DFT results

| compound | space group | theory | result |
|---|---|---|---|
| tetragonal Ru4La2BP3 | P4mm | r²SCAN | total spin moment 0.00 μB per formula unit |
| orthorhombic Au5PdMn2 | Pbam | r²SCAN | net magnetisation 0.00 μB per formula unit |